Simulation summary

wurtzite InN (space group #186), vanadium substitutional on In by r²SCAN with HSE06 band edges (remark: further charges may be stable; Its formation energy is below zero at every Fermi level, so either the crystal takes up this defect in bulk, or a competing phase that would limit it isn't listed) → double donor level (2+/+) above Ev 0.66 eV, double donor level (2+/+) below Ec 0.02 eV
α-GaGeTe, Sb substitutional on Te by r²SCAN+rVV10 with HSE06 band edges → acceptor level (0/-) above Ev 0.03 eV, acceptor level (0/-) below Ec 0.87 eV
I4/mmm Pt2Si(100) on P4/nmm NdSF(001) by r²SCAN+rVV10 (remark: this method failed a lab check: work of separation) → W_sep 1.08 J/m²
Na2TcF6 (space group #164) by HSE06 hybrid DFT → computed band gap 4.36 eV